Simulation summary

With r2SCAN+rVV10 with HSE06 band edges, we obtain for C$_{As}$ in hexagonal LiBaAs (No. 187) (in the growth that favours it most) a formation energy E$_{f}$ of the defect with charge +3 for a Fermi level at the top of the valence band of 2.19 eV, a formation energy E$_{f}$ of the defect with charge +2 for a Fermi level at the top of the valence band of 2.32 eV, a formation energy E$_{f}$ of the defect with charge +1 for a Fermi level at the top of the valence band of 2.50 eV, a formation energy E$_{f}$ of the defect with charge 0 for a Fermi level at the top of the valence band of 2.90 eV and a formation energy E$_{f}$ of the defect with charge -1 for a Fermi level at the top of the valence band of 3.79 eV.
Calculations on C$_{As}$ in cubic Al$_{4}$Sb$_{3}$As (No. 215) (in the growth that favours it most) with r2SCAN+rVV10 with HSE06 band edges yield a formation energy E$_{f}$ of the defect with charge 0 for a Fermi level at the top of the valence band of 2.02 eV and a formation energy E$_{f}$ of the defect with charge -1 for a Fermi level at the top of the valence band of 2.11 eV.